Calculated properties

compound & symmetry & method & E$_f$ [eV atom⁻¹] \\
\hline
LiTlSe2 & I-42d & r²SCAN+rVV10 & -0.72 \\